{"compound": "AgCuIn2Se2Te2", "space_group": "C2", "method": "DFT-r2SCAN", "unit cell volume [Å³]": 465.9, "number of atoms in the cell": 16, "volume per atom [Å³]": 29.12}
{"compound": "HHfN", "space_group": "F-43m", "method": "SCAN+rVV10", "unit cell volume [Å³]": 118.7, "number of formula units Z": 4}
{"compound": "PdPtS2", "space_group": "R3m", "method": "DFT (LDA)", "unit cell volume (hexagonal axes, Z = 3) [Å³]": 200.2}
{"compound": "CaAuSb", "space_group": "P63mc", "method": "PET-OMAD-S (machine-learned potential)", "volume of the conventional unit cell (6 atoms) [Å³]": 142.1}
{"compound": "BiK", "space_group": "P21/c", "method": "DFT-r2SCAN", "unit cell volume [Å³]": 662.4, "number of atoms in the cell": 16}
{"compound": "PtSi2Ti2", "space_group": "Immm", "method": "DFT-PBEsol", "unit-cell volume [Å³]": 147.3, "number of atoms in the cell": 10}
{"compound": "Pt4Se8Te2V", "space_group": "P3m1", "method": "optPBE-vdW", "unit cell volume [Å³]": 350.2, "number of formula units Z": 1}
{"compound": "AsO4Sb", "space_group": "P21/m", "method": "r²SCAN+rVV10", "unit cell volume [Å³]": 175.2, "number of formula units Z": 2}
{"compound": "Hf8Si", "space_group": "I4/mmm", "method": "r²SCAN+SOC", "cell volume [Å³]": 375.2, "number of atoms in the cell": 18}
{"compound": "TiWCo4", "space_group": "F-43m", "method": "PET-OMat-S (machine-learned potential)", "unit-cell volume [Å³]": 289.5, "number of atoms in the cell": 24}
{"compound": "Sr2H2ClBr", "space_group": "P4mm", "method": "rev-vdW-DF2", "unit-cell volume (Z = 1) [Å³]": 123.4, "volume per atom [Å³]": 20.57}
{"compound": "TiMnB", "space_group": "Fmmm", "method": "DFT-PBEsol", "volume of the conventional unit cell (Z = 8) [Å³]": 240.0, "volume per atom [Å³]": 9.998}